We ran PET-OMat-S (machine-learned potential) on Pt2FeMn (space group No. 47) and found that its volume of the conventional unit cell is 57.80 Å³ and its number of atoms in the cell is 4. When NiCo4Hf3B2 (space group No. 127) is calculated with DFT (r2SCAN), the cell volume V (20 atoms) is 245.8 Å³. We ran DFT (r2SCAN) on C15 Co2Zr (space group No. 227) and found that its cell volume (24 atoms) is 319.8 Å³. When Ti4Se3S (space group C2) is calculated with PET-OMat-S (machine-learned potential), the unit cell volume is 267.1 Å³ and the number of formula units Z is 2. When lithium azide (space group No. 12) is calculated with B3LYP, the conventional cell volume (8 atoms) is 90.80 Å³. When Ti8Al2CN3O2 (space group Cm) is calculated with DFT (PBEsol), the unit cell volume is 361.5 Å³ and the number of formula units Z is 2. When IrRuGeSi (space group No. 99) is calculated with DFT (LDA), the unit cell volume (Z = 1) is 53.14 Å³. When Ti4WCo3 (space group P4/mmm) is calculated with MACE-MPA-0 (machine-learned potential), the unit-cell volume (8 atoms) is 111.2 Å³ and the volume per atom is 13.90 Å³.